- hexagonal Fe$_7$Mn (#187): MEAM (force field) volume of the conventional unit cell (Z = 1) 94.65 Å³
- orthorhombic Sr$_3$Pt$_3$Ga$_8$ (#71): r²SCAN unit cell volume 572.3 Å³, number of atoms in the cell 28
- orthorhombic Ta$_4$IrZn$_3$ (#47): r²SCAN conventional cell volume (Z = 1) 126.2 Å³
- cubic RuCoNiAl (#216): PET-OMat-S (machine-learned potential) cell volume 197.3 Å³, number of atoms in the cell 16
- cubic Hf$_3$TaC$_4$ (#221): r²SCAN unit cell volume (Z = 1) 96.64 Å³, volume per atom 12.08 Å³
- trigonal Cs$_2$Gd$_2$Se$_3$S (#156): r2SCAN+rVV10 volume of the conventional unit cell (8 atoms) 253.4 Å³
- monoclinic Ba$_2$CoFeO$_6$ (#9): r2SCAN+U conventional cell volume (Z = 4) 520.4 Å³, volume per atom 13.01 Å³
- Mg2CoZn2Cu (C2/m): r2SCAN+rVV10 unit cell volume (12 atoms) 171.0 Å³
- tetragonal Sr$_2$SnTiO$_6$ (#123): rigid-ion Morse (force field) conventional cell volume (10 atoms) 127.5 Å³, volume per atom 12.75 Å³
- orthorhombic Cs$_3$BO$_3$ (#55): r²SCAN unit-cell volume 1274 Å³, number of atoms in the cell 56
- CsMgAgSe2 (Cmme): HSE volume of the conventional unit cell (Z = 4) 625.4 Å³, volume per atom 31.27 Å³
- hexagonal Ti$_4$AlSnC$_2$ (#187): PET-OMat-S (machine-learned potential) cell volume V (8 atoms) 116.3 Å³
- BaSnF4 (P4/nmm): r2SCAN+D3(BJ) unit cell volume (12 atoms) 201.7 Å³, volume per atom 16.80 Å³
- VMo3 (Cmmm): PET-OMAD-S (machine-learned potential) volume of the conventional unit cell 117.9 Å³, number of formula units Z 2
- monoclinic Ca$_3$MgGe$_8$O$_{20}$ (#6): r²SCAN cell volume (Z = 1) 342.9 Å³
- orthorhombic Cu$_2$SnS$_2$Te (#44): r²SCAN volume of the conventional unit cell 270.9 Å³, number of atoms in the cell 12, volume per atom 22.58 Å³
- alpha-AgAlO$_2$: HSE unit cell volume (hexagonal axes) 132.4 Å³, number of atoms in the cell 12, volume per atom 11.03 Å³
- orthorhombic Ba$_6$Sr$_2$MgCa$_3$ (#44): r2SCAN+SOC unit cell volume (24 atoms) 1263 Å³, volume per atom 52.61 Å³
- tetragonal ordered Mg$_{0.5}$Cd$_{0.5}$Se (#122): r²SCAN volume of the unit cell (16 atoms) 440.2 Å³, volume per atom 27.51 Å³
- tetragonal TaNbC$_2$ (#123): AM05 volume of the unit cell 43.79 Å³, number of formula units Z 1
- wurtzite CdTe (#186): GGA-PBEsol volume of the conventional unit cell 135.5 Å³, number of formula units Z 2
- Nb2AlC MAX phase (P63/mmc): GGA-PBEsol volume of the unit cell 114.5 Å³, number of atoms in the cell 8
- Pb2ZnF6 (I4/mmm): GGA-PBEsol cell volume 245.9 Å³, number of formula units Z 2, volume per atom 13.66 Å³
- tetragonal BaFe$_2$P$_2$ (#139): r²SCAN volume of the unit cell 193.0 Å³, number of formula units Z 2